Simulation summary

PtV2Te6 [#12], two-dimensional crystal, 2-layer by rVV10 → theoretical energy gap 0.00 eV
Rb2CN2 (rubidium carbodiimide) [#12] by r²SCAN → theoretical energy gap 3.46 eV
C6H12N2O7Te [#2] by HSE06 → theoretical energy gap 4.24 eV
K4Hf2(O2)F10 [#58] by HSE06 → theoretical energy gap 6.23 eV